Simulation summary

Q: What does r2SCAN+rVV10 shifted to the HSE06 gap give for triclinic C₁₃H₁₆FN₅O₂S₂ (P1̄, triclinic)?
A: The absorption threshold for vertical transitions at α = 1 μm⁻¹ is 4.15 eV, the calculated absorption onset relative to the band gap is 0.00 eV, the absorption threshold for vertical transitions at α = 10 μm⁻¹ is 4.16 eV, the direct optical absorption coefficient α at λ = 589 nm is 0.00 per μm and the η_max of an ideal 0.5 μm thick solar cell (direct transitions only) is 0.0 %.

Task: estimate the r2SCAN+rVV10 shifted to the HSE06 gap result for rhombohedral Th₂H₂SeS₂ (R3̄m, rhombohedral).
Answer: absorption threshold for vertical transitions at α = 1 μm⁻¹ 3.60 eV, calculated absorption onset relative to the band gap 0.08 eV, absorption threshold for vertical transitions at α = 10 μm⁻¹ 3.92 eV, direct optical absorption coefficient α at λ = 589 nm 0.00 per μm and η_max of an ideal 0.5 μm thick solar cell (direct transitions only) 0.9 %

Task: estimate the r2SCAN shifted to the HSE06 gap+SOC result for rhombohedral RbTl(BH₄)₂ (R3̄m, rhombohedral).
Answer: absorption threshold for vertical transitions at α = 1 μm⁻¹ 5.22 eV, calculated absorption onset relative to the band gap 0.04 eV, absorption threshold for vertical transitions at α = 10 μm⁻¹ 5.51 eV, direct optical absorption coefficient α at λ = 589 nm 0.00 per μm and η_max of an ideal 0.5 μm thick solar cell (direct transitions only) 0.0 %

Q: What does r2SCAN+U+rVV10 shifted to the HSE06 gap give for Rb3K3MnBr8 (R-3m)?
A: The absorption threshold for vertical transitions at α = 1 μm⁻¹ is 5.26 eV, the calculated absorption onset relative to the band gap is 0.70 eV, the absorption threshold for vertical transitions at α = 10 μm⁻¹ is 5.97 eV, the direct optical absorption coefficient α at λ = 589 nm is 0.00 per μm and the η_max of an ideal 0.5 μm thick solar cell (direct transitions only) is 0.0 %.

Q: What does r2SCAN shifted to the HSE06 gap give for NaGeNbO5 (P21/c)?
A: The absorption threshold for vertical transitions at α = 1 μm⁻¹ is 5.27 eV, the calculated absorption onset relative to the band gap is 0.39 eV, the absorption threshold for vertical transitions at α = 10 μm⁻¹ is 5.58 eV, the direct optical absorption coefficient α at λ = 589 nm is 0.00 per μm and the η_max of an ideal 0.5 μm thick solar cell (direct transitions only) is 0.0 %.

Q: What does r2SCAN shifted to the HSE06 gap give for trigonal BaMnPoO₆ (P312, trigonal)?
A: The absorption threshold for vertical transitions at α = 1 μm⁻¹ is 3.17 eV, the calculated absorption onset relative to the band gap is 0.13 eV, the absorption threshold for vertical transitions at α = 10 μm⁻¹ is 3.69 eV, the direct optical absorption coefficient α at λ = 589 nm is 0.00 per μm and the η_max of an ideal 0.5 μm thick solar cell (direct transitions only) is 2.9 %.

Q: What does r2SCAN+U shifted to the HSE06 gap give for monoclinic CuNi(SO₄)₂ (P2₁/c, monoclinic)?
A: The absorption threshold for vertical transitions at α = 1 μm⁻¹ is 3.91 eV, the calculated absorption onset relative to the band gap is 0.04 eV, the absorption threshold for vertical transitions at α = 10 μm⁻¹ is 4.12 eV, the direct optical absorption coefficient α at λ = 589 nm is 0.00 per μm and the η_max of an ideal 0.5 μm thick solar cell (direct transitions only) is 0.1 %.

Task: estimate the r2SCAN shifted to the HSE06 gap result for trigonal RbK₂Gd(PO₄)₂ (P3̄m1, trigonal).
Answer: absorption threshold for vertical transitions at α = 1 μm⁻¹ 6.81 eV, calculated absorption onset relative to the band gap 0.23 eV, absorption threshold for vertical transitions at α = 10 μm⁻¹ 8.34 eV, direct optical absorption coefficient α at λ = 589 nm 0.00 per μm and η_max of an ideal 0.5 μm thick solar cell (direct transitions only) 0.0 %